Calculated properties

uranium oxysulphide in P4/nmm by DFT (r2SCAN) → unit cell volume 99.78 Å³, number of formula units Z 2, volume per atom 16.63 Å³
SnSSe in P6₃mc by MACE-MPA-0+D3(BJ) (machine-learned potential) → unit cell volume (Z = 2) 143.2 Å³
PtCu₃Ga₄Al₄ in P4̄3m by DFT (r2SCAN) → unit cell volume (12 atoms) 192.2 Å³
zinc-blende InSb in F-43m by rev-vdW-DF2 → unit cell volume (8 atoms) 292.8 Å³
SrYSi₂Te₆ in R3 by r2SCAN+rVV10 → unit-cell volume (hexagonal axes) 1018 Å³, number of atoms in the cell 30
Nb2OTe2 in P21/m by r2SCAN+rVV10 → unit-cell volume (50 atoms) 1084 Å³
CsBiGeS₄ in P2₁/c by r2SCAN+rVV10 → volume of the unit cell (28 atoms) 792.4 Å³
ZnAt₂ in C2/c by optPBE-vdW → cell volume V (Z = 4) 523.0 Å³